Computed values

According to HSE06@PBE, LiBGeSe₄ in I-4, No. 82 has a computed smallest direct gap of 3.106 eV.